| compound | symmetry | case | expt. | functional | remark | surface ionization energy [eV] |
|---|---|---|---|---|---|---|
| icosahedral boron arsenide (B₆As) | - | (10-11) slab | - | r²SCAN | - | 5.91 |
| (001) BeCdSi₂P₄ surface | I-4 | outermost layer a half-occupied layer of P, subsurface CdSi, from the bulk band edges | - | r²SCAN | - | 5.84 |
| (011) CuGaTeSe surface | I2₁2₁2₁ | outermost layer Se, subsurface Ga, from the bulk band edges | - | HSE | - | 5.45 |
| (11-20) actinium(III) chloride surface | P6₃/m | outermost layer Cl, subsurface Cl, from the bulk band edges | - | HSE | - | 8.71 |
| (110) columbite nickel(II) niobate surface | - | outermost layer O, subsurface O and NiNb, from the bulk band edges | - | HSE | - | 7.56 |
| Rb4CaBr6 | R-3c | (10-11) surface, ending in Br over half a plane of Rb and Rb, from the bulk band edges | - | r2SCAN+rVV10 | - | 6.08 |
| NaHoGeO4 | Pnma | (101) surface, ending in half a plane of Na over 3 O, from the bulk band edges | - | HSE | 4f levels left out | 6.31 |
| (100) dimagnesium titanate surface | P4₁22 | outermost layer Mg₃TiO₄, subsurface 2 O and 2 Mg, from the bulk band edges | - | HSE | - | 7.88 |
| (110) Mg₃MoN₄ surface | Pmn2₁ | outermost layer Mg, subsurface N and Mg, from the bulk band edges | - | r²SCAN | - | 4.85 |
| tellurobismuthite (dibismuth tritelluride) | - | (0001) slab, outermost layer Te, subsurface Bi, from the bulk band edges | Bi2Te3 (R-3m): surface ionisation energy = 5.3 eV (photoemission threshold) | r2SCAN+rVV10 | - | 5.18 |
| (001) perovskite YTiO₃ surface | - | outermost layer 2 O, subsurface O, from the bulk band edges | - | r²SCAN | - | 2.81 |
| (001) Nb₂RuPdSn₂ surface | I-42d | outermost layer a half-occupied layer of RuPd, subsurface Nb₂Sn₂, from the bulk band edges | - | HSE | - | 4.68 |
| Mn3Al2Si3O12 | Ia-3d | (110) surface | - | r2SCAN+U | - | 5.04 |
| (11-1) CoTeO₄ surface | P2₁/c | - | - | r²SCAN | - | 6.59 |
| (0001) CaMnTeO₆ surface | P312 | outermost layer a half-occupied layer of Ca, subsurface 3 O, from the bulk band edges | - | HSE | - | 6.13 |
| Mg2B24C | P-4n2 | (100) surface, ending in 2 B over 2 B and B, from the bulk band edges | - | r²SCAN | - | 5.77 |
| (100) Sr₂Co(PO₄)₂ surface | P2₁/c | outermost layer SrO, subsurface O, from the bulk band edges | - | r2SCAN+U | - | 5.59 |
| (010) Bi₂InO₄F surface | C2/m | 8.5 Å thick | - | r²SCAN | - | 5.73 |
| (11-20) Al₂PAs surface | R-3m | 3.6 Å thick | - | HSE | - | 5.01 |
| (0001) K₄MgBi₂ surface | R-3m | - | - | r²SCAN | - | 3.05 |
| ZrNb3(PO4)6 | R3 | (10-14) surface, ending in ZrNbO4 over O, from the bulk band edges | - | HSE | - | 5.21 |
| RuSbAs | Pmn21 | (011) surface, ending in Sb over Sb and Ru, from the bulk band edges | - | r²SCAN | - | 4.56 |
| C12H10O2PbS2 | P21/c | (102) surface, ending in half a plane of H over half a plane of H, half a plane of HC, half a plane of C, half a plane of CS, half a plane of C, half a plane of C, half a plane of O, half a plane of PbH2C2, half a plane of O, half a plane of C, half a plane of C, half a plane of CS, half a plane of C, half a plane of HC, half a plane of H, half a plane of H and H, from the bulk band edges | - | HSE | - | 5.29 |
| Na3Zn2SbO6 | C2/m | (131) surface | - | r²SCAN | - | 5.01 |
| (01-120) CdAl₄As₄Se surface | R3m | outermost layer Se, subsurface CdAl₄As₄, from the bulk band edges | - | HSE | - | 5.92 |
| (112) YZr₂F₁₁ surface | Ibam | outermost layer a half-occupied layer of F, subsurface F, from the bulk band edges | - | r²SCAN | - | 10.95 |
| (10-10) Na₂PtC₂ surface | P-3m1 | outermost layer Na, subsurface PtC₂, from the bulk band edges | - | r²SCAN | - | 2.99 |
| (110) Zn₂TeS surface | I-42d | - | - | r2SCAN+rVV10 | - | 5.83 |
| (110) Ti₃Sn₇O₂₀ surface | Cmmm | outermost layer 5 O, subsurface TiSn₄, from the bulk band edges | - | r²SCAN | - | 8.18 |
| GaNb3O9 | Pmc21 | (110) surface, ending in 2 O over Ga and O, from the bulk band edges | - | HSE | - | 8.49 |
| (0001) Rb₂PbCr₂O₈ surface | R-3m | outermost layer Rb, subsurface 3 O, from the bulk band edges | - | HSE | - | 5.20 |
| (01-12) ScAlCO surface | R-3m | outermost layer Al, subsurface O, from the bulk band edges | - | r²SCAN | - | 3.32 |